Simulation summary

DFT-r2SCAN predicts that Zn4GaAl (F-43m) has a plasma frequency of 9.50 eV, a rms Fermi velocity of 12.8 ×10⁵ m/s and a resistivity times mean free path of 7.39 ×10⁻¹⁶ Ω m². r2SCAN+rVV10 predicts that a random solid solution of B0.875Ga0.125N (P63/mmc) (remark: The cell didn't keep the structure that is given, since its atoms moved up to 1.2 Å from their sites, so its values are those of a distorted form) has a mixing energy of 112.5 meV/atom, an interaction parameter of 2.058 eV per shared site, a density of 2.66 g/cm³ and a volume above Vegard's law of 9.3 %. DFT-HSE06 gives the O_{N}–C_{N} pair in β-trisilicon tetranitride (remark: the host may rearrange around C_N–O_N(-2)) a net spin moment (charge -2) of 0 μB. DFT-r2SCAN gives Sc2Ag2In (P4/mbm) an energy of formation of -0.35 eV per atom. DFT-r2SCAN predicts that the AlGaAs2(001)/chromium interface has an interface energy of 1.67 J/m². DFT-r2SCAN gives IrBi2 (P21/c) a density of 13.48 g/cm³, an energy above competing phases of -2 meV/atom, a cohesive energy of 3.95 eV/atom and a states at Fermi level of 0.08 per eV per atom. r2SCAN+SOC gives electrons in the conduction band of Zn3GeF8 (Cm) a Seebeck coefficient at 900 K (doping 1e+18 per cm³) of -720 μV/K, a Seebeck coefficient at 900 K (doping 1e+19 per cm³) of -522 μV/K, a Seebeck coefficient at 900 K (doping 1e+20 per cm³) of -324 μV/K and a Seebeck coefficient at 900 K (doping 1e+21 per cm³) of -129 μV/K. DFT-PBEsol gives the (001) face of BiTeS (C2/m) (slab thickness = 11.3 Å) a surface electron affinity of 3.95 eV. r2SCAN+rVV10 predicts that germanous oxide (GeO) (I4/m) has a quadrupole coupling size (O) of 5.94 MHz and a highest NQR line (O) of 1.76 MHz. DFT-r2SCAN predicts that Cu2PdSi (Cmcm) has a plasma frequency of 4.53 eV, a rms Fermi velocity of 6.14 ×10⁵ m/s, a resistivity times mean free path of 15.9 ×10⁻¹⁶ Ω m², a lowest plasma frequency of 4.17 eV, a highest plasma frequency of 4.69 eV and a resistivity times mean free path along best axis of 14.7 ×10⁻¹⁶ Ω m². r2SCAN+U gives CoHF3 (Pnma) a volume of 11.3 Å³ per atom. DFT-r2SCAN gives Ag5In4 (P-1) a volume of 20.1 Å³ per atom. DFT-r2SCAN gives V3CrMn4 (P4/mmm) a wavelength (dip in reflectance) of 480 nm and a reflectance (dip in reflectance) of 44 %. DFT-r2SCAN predicts that KLi2Ba4Ru2H15 (P-3m1) has a shear modulus of 22.6 GPa and a Young's modulus of 56.3 GPa. r2SCAN+U predicts that GaVF4 (C2/c) has a mean spins with what they induce (V) of 2 μB. DFT-r2SCAN predicts that Ga4N3As (P3m1) (-1.5% uniaxial strain along [1-100]) has a density of states within about 0.2 eV of the Fermi level of 0.095 states/eV per atom, an energy relative to the unstrained cell of 1.758 meV/atom and a uniaxial stress, positive in tension of -2.734 GPa. r2SCAN+rVV10 predicts that Hf0.78Y0.15Zr0.07O1.93 glass (remark: a learned potential made the glass) has an electronic dielectric constant of 4.26 and a static dielectric constant of 19.4. DFT-r2SCAN gives TiRhIn5 (P4/mmm) a nearest neighbours (Rh–In) of 2.72 Å, a nearest neighbours (In–In) of 3.02 Å and a nearest neighbours (Ti–In) of 3.07 Å. DFT-HSE06 predicts that the (11-20) face of Rb2PdC2 (P-3m1) (Rb2PdC2-terminated, with Rb2PdC2 beneath, from the bulk band edges) has a surface electron affinity of 0.98 eV. r2SCAN+rVV10 predicts that AlI2Cl (Cm) has a mean Bader charge (Al) of 2.26 e, a mean Bader charge (I) of -0.72 e and a mean Bader charge (Cl) of -0.83 e. DFT-HSE06 predicts that BaCo2(AsO4)2 (R-3) has a calculated band gap of 3.79 eV. r2SCAN+rVV10 predicts that Na3Pr2TbTe6 (C2/m) has a volume of 32.6 Å³ per atom. DFT-r2SCAN gives Sr10Mg5W2Mo3O30 (C2/m) a density of 5.75 g/cm³. DFT-r2SCAN predicts that Ba2NbO3N (Pnma) has a volume of 18.7 Å³ per atom.